First-principles data

HSEsol run on triclinic Al3NaTe5 (P1) finished: total spin moment = 0.00 μB per formula unit
DFT-r2SCAN run on TiRhAs (F-43m) finished: magnetic moment = 0.00 μB/formula unit
r2SCAN+rVV10 run on trigonal NaTe4YZn2 (P-3m1) finished: magnetic moment = 0.00 μB per formula unit
r2SCAN+rVV10 run on HfTiN2 (P4/mmm) finished: magnetic moment per formula unit = 0.00 μB
DFT-r2SCAN run on tetragonal Ge3Mo4Zr (I4/mcm) finished: magnetic moment = 0.00 μB/formula unit
r2SCAN+D3 run on trigonal Ba2Cl2Pt (P-3m1) finished: magnetic moment = 0.00 μB per formula unit
DFT-r2SCAN run on tetragonal Be2Co4GeSi (P4/mmm) finished: total spin moment per formula unit = 0.00 μB
DFT-HSE06 run on orthorhombic CuLuPbSe3 (Cmcm) finished: total spin moment = 0.00 μB per formula unit
DFT-r2SCAN run on tetragonal LiLuPd2 (P4/mmm) finished: magnetic moment per formula unit = 0.00 μB
DFT-r2SCAN run on orthorhombic BrO4Y3 (Cmcm) finished: net magnetic moment = 0.00 μB per formula unit
r2SCAN+rVV10 run on cubic LiNi4Sb12 (Im-3) finished: total magnetic moment = 0.00 μB/formula unit
r2SCAN+rVV10 run on monoclinic BF7Sn2 (C2/m) finished: net magnetic moment = 0.00 μB/formula unit